At the HSE06 level, CuRh(SO4)2 [C2/m] shows a cell volume V of 316.6 Å³ and a number of formula units Z of 2.